{"formula": "Pt2Te3", "sg": "R-3m", "case": "dilute Si solute", "xc": "r2SCAN+rVV10", "remark": "it replaces Te", "enthalpy of dissolution per solute atom at saturation [eV]": 1.42, "ΔV on adding the solute [Å³ per solute atom]": -2.3}
{"formula": "ordered H2Mg0.5Cd0.5O2", "sg": "P1", "xc": "DFT (r2SCAN)", "volumetric mass density [g/cm^3]": 3.823, "average nearest-neighbor distance [angstrom]": 1.205, "lattice constant a [angstrom]": 3.215, "lattice constant b [angstrom]": 5.521, "c [angstrom]": 5.918, "average bond length from Cd to its 6 closest atoms [angstrom]": 2.321}
{"formula": "Hf0.51Y0.28Al0.21O0.75N0.67 glass", "xc": "r2SCAN+rVV10", "remark": "a learned potential made the glass", "mean Born effective charge of aluminum [e]": 2.74, "mean Born effective charge of hafnium [e]": 4.57, "mean Born effective charge of nitrogen [e]": -3.08, "mean Born effective charge of oxygen [e]": -2.54, "mean Born effective charge of yttrium [e]": 3.81}
{"formula": "C14 HfAl2", "sg": "P6_3/mmc", "xc": "r2SCAN with spin–orbit coupling", "remark": "The undoped crystal's own electrons and holes change the coefficient by 10 μV/K or more up to 10²¹ per cm³ at 300 K, up to 10²¹ at 600 K and up to 10²¹ at 900 K, and the second set's often at heavier doping and lower temperature too. Those values, of which some even have their sign reversed, hang on the overlap, and on giving electrons and holes the same relaxation time. HSE06 gives these bands no gap", "a-axis Seebeck coefficient α_a (undoped, T = 300 K) [uV/K]": -10, "a-axis Seebeck coefficient α_a (undoped, T = 900 K) [uV/K]": -2, "undoped c-axis Seebeck coefficient at room temperature [uV/K]": -13, "undoped c-axis Seebeck coefficient at 600 K [uV/K]": -14, "undoped c-axis Seebeck coefficient at 900 K [uV/K]": -18}
{"formula": "LaCo", "sg": "P6_3/mmc", "case": "(0001) biaxial strain, ε = +0.5%", "xc": "DFT (LDA)", "calculated VBM–CBM gap [eV]": 0.00}
{"formula": "C22H24N2O8", "sg": "P-1", "xc": "r2SCAN+rVV10", "ΔH_f [eV/atom]": -0.37}
{"formula": "CsHf2Br9", "sg": "P2/c", "xc": "r2SCAN+rVV10", "ΔH_f [eV/atom]": -1.70}
{"formula": "CrV3S6", "sg": "P-1", "xc": "DFT (r2SCAN)", "C44 [GPa]": 64.9, "C55 [GPa]": 63.2, "C66 [GPa]": 59.2, "C14 [GPa]": -1.8, "C15 [GPa]": 1.9, "C16 [GPa]": 12.5}